| compound | symmetry | functional | remark | result |
|---|---|---|---|---|
| AgGaSe$_2$ | No. 115 | r²SCAN+rVV10 | - | √⟨u²⟩ per Cartesian component for Ag at 298 K 0.202 Å; √⟨u²⟩ per Cartesian component for Ga at 298 K 0.118 Å; √⟨u²⟩ per Cartesian component for Se at 298 K 0.131 Å |
| LaScO3/La0.5Bi0.5ScO3 on LaScO3(001) | - | a dielectric-dependent hybrid+SOC | - | valence band step from the second layer to the first layer -0.750 eV; computed band gap E$_g$ of the first layer 6.17 eV; computed band gap E$_g$ of the second layer 3.85 eV |
| Fe$_3$Pd$_3$Pt$_2$ | No. 166 | HSE06 | not the ground state | density of states N(E) averaged over approximately E$_F$ ± 0.2 eV 0.393 states/eV per atom; spin polarization near E$_F$ -46.69 %; max. atomic spin moment m$_s$ 3.616 Bohr magnetons |
| In$_2$Si | No. 147 | r²SCAN | - | volumetric mass density 5.90 g/cm³; atomisation energy per atom 3.11 eV/atom; DOS(E$_F$) 0.32 per eV per atom |